DFT results

Calculations on chalcopyrite MgSnSb₂ with r²SCAN yield a binding energy Eb of the Frohlich hole polaron of 3 meV and a Fröhlich binding energy for electrons of 2 meV.
With r²SCAN, we obtain for monoclinic LiAlP₂S₆ in C2/c a binding energy Eb of the Frohlich hole polaron of 84 meV and a Fröhlich binding energy for electrons of 65 meV.